DFT results

At the r2SCAN level, ScNi4 (C2/m) shows a plasma frequency of 3.47 eV, a rms Fermi velocity of 2.73 ×10⁵ m/s, a resistivity times mean free path of 12.8 ×10⁻¹⁶ Ω m², a lowest plasma frequency of 3.21 eV, a highest plasma frequency of 3.68 eV and a resistivity times mean free path along best axis of 11.4 ×10⁻¹⁶ Ω m². At the r2SCAN level, In7Mg12Ba2 (P-3, No. 147) shows a plasma frequency of 3.14 eV, a rms Fermi velocity of 4.66 ×10⁵ m/s, a resistivity times mean free path of 25.0 ×10⁻¹⁶ Ω m², a lowest plasma frequency of 2.70 eV, a highest plasma frequency of 3.89 eV and a resistivity times mean free path along best axis of 17.1 ×10⁻¹⁶ Ω m². According to r2SCAN, Cu4Pd3Sc2 (C2/m, No. 12) has a plasma frequency of 4.14 eV, a rms Fermi velocity of 4.41 ×10⁵ m/s, a resistivity times mean free path of 13.9 ×10⁻¹⁶ Ω m², a lowest plasma frequency of 3.98 eV, a highest plasma frequency of 4.37 eV and a resistivity times mean free path along best axis of 12.6 ×10⁻¹⁶ Ω m². At the r2SCAN level, Zr6GeTe2 (P-62m, No. 189) shows a plasma frequency of 2.04 eV, a rms Fermi velocity of 2.32 ×10⁵ m/s, a resistivity times mean free path of 30.0 ×10⁻¹⁶ Ω m², a lowest plasma frequency of 1.94 eV, a highest plasma frequency of 2.09 eV and a resistivity times mean free path along best axis of 29.4 ×10⁻¹⁶ Ω m². At the r2SCAN level, La2Rh3ZnGa4 (P-4m2) shows a plasma frequency of 4.09 eV, a rms Fermi velocity of 4.14 ×10⁵ m/s, a resistivity times mean free path of 12.8 ×10⁻¹⁶ Ω m², a lowest plasma frequency of 2.67 eV, a highest plasma frequency of 4.64 eV and a resistivity times mean free path along best axis of 9.94 ×10⁻¹⁶ Ω m². At the r2SCAN level, Rh6B3As (P2_1/m, No. 11) shows a plasma frequency of 1.93 eV, a rms Fermi velocity of 2.05 ×10⁵ m/s, a resistivity times mean free path of 29.7 ×10⁻¹⁶ Ω m², a lowest plasma frequency of 1.18 eV, a highest plasma frequency of 2.31 eV and a resistivity times mean free path along best axis of 20.4 ×10⁻¹⁶ Ω m². At the r2SCAN level, TiV3Zn2C2 (P3m1) shows a plasma frequency of 2.49 eV, a rms Fermi velocity of 2.14 ×10⁵ m/s, a resistivity times mean free path of 18.9 ×10⁻¹⁶ Ω m², a lowest plasma frequency of 2.03 eV, a highest plasma frequency of 2.69 eV and a resistivity times mean free path along best axis of 16.4 ×10⁻¹⁶ Ω m². At the r2SCAN level, ScHf4Al (C2/m) shows a plasma frequency of 2.89 eV, a rms Fermi velocity of 3.08 ×10⁵ m/s, a resistivity times mean free path of 19.3 ×10⁻¹⁶ Ω m², a lowest plasma frequency of 2.29 eV, a highest plasma frequency of 3.55 eV and a resistivity times mean free path along best axis of 13.4 ×10⁻¹⁶ Ω m². At the r2SCAN level, In6Cu6Ca (Immm, No. 71) shows a plasma frequency of 5.38 eV, a rms Fermi velocity of 8.09 ×10⁵ m/s, a resistivity times mean free path of 14.5 ×10⁻¹⁶ Ω m², a lowest plasma frequency of 4.93 eV, a highest plasma frequency of 6.15 eV and a resistivity times mean free path along best axis of 11.8 ×10⁻¹⁶ Ω m². According to r²SCAN+rVV10, BiSr2 (I4/mmm, No. 139) has a plasma frequency of 0.96 eV, a rms Fermi velocity of 2.20 ×10⁵ m/s, a resistivity times mean free path of 128 ×10⁻¹⁶ Ω m², a lowest plasma frequency of 0.42 eV, a highest plasma frequency of 1.14 eV and a resistivity times mean free path along best axis of 94.1 ×10⁻¹⁶ Ω m². According to r2SCAN, NiAu2Sn4 (R-3m) has a plasma frequency of 5.74 eV, a rms Fermi velocity of 7.62 ×10⁵ m/s, a resistivity times mean free path of 12.4 ×10⁻¹⁶ Ω m², a lowest plasma frequency of 5.04 eV, a highest plasma frequency of 6.06 eV and a resistivity times mean free path along best axis of 11.0 ×10⁻¹⁶ Ω m². According to r2SCAN, In2PtPd3La2 (P3m1, No. 156) has a plasma frequency of 4.34 eV, a rms Fermi velocity of 5.84 ×10⁵ m/s, a resistivity times mean free path of 16.2 ×10⁻¹⁶ Ω m², a lowest plasma frequency of 2.85 eV, a highest plasma frequency of 4.91 eV and a resistivity times mean free path along best axis of 12.8 ×10⁻¹⁶ Ω m².